Crystal; Symmetry; Method; Result
Ba-Zn-In-Sn compound Ba2ZnIn3Sn4; P-4m2; r2SCAN; "Im ε_inter at ħω = 3 eV 16; Im ε_inter at ħω = 5 eV 4.7"
RhZn2Ge; P63/mmc; r2SCAN; "Im ε_inter at ħω = 0.5 eV 24; Im ε_inter at ħω = 0.75 eV 12; Im ε_inter at ħω = 1 eV 8.0; Im ε_inter at ħω = 1.25 eV 12; Im ε_inter at ħω = 1.5 eV 13; Im ε_inter at ħω = 2 eV 15"
Zn3Ga3Al; P63/m; r2SCAN; "Im ε_inter at ħω = 3 eV 2.9; Im ε_inter at ħω = 5 eV 0.73"
niobium carbide (Nb3C2); P-3m1; r2SCAN; "Im ε_inter at ħω = 3 eV 15; Im ε_inter at ħω = 5 eV 12"
germanium phosphide (GeP); P-3m1; r²SCAN+rVV10; "Im ε_inter at ħω = 3 eV 23; Im ε_inter at ħω = 5 eV 14"
Y3AuAl2; P4/mmm; r2SCAN; "Im ε_inter at ħω = 3 eV 13; Im ε_inter at ħω = 5 eV 5.4"
Ca2Ge2Bi; Cmmm; r²SCAN+rVV10; "Im ε_inter at ħω = 0.5 eV 30; Im ε_inter at ħω = 0.75 eV 19; Im ε_inter at ħω = 1 eV 15; Im ε_inter at ħω = 1.25 eV 13; Im ε_inter at ħω = 1.5 eV 12; Im ε_inter at ħω = 2 eV 12"
Nb-V-W compound Nb6VW2; C2/m; r2SCAN; "Im ε_inter at ħω = 3 eV 19; Im ε_inter at ħω = 5 eV 22"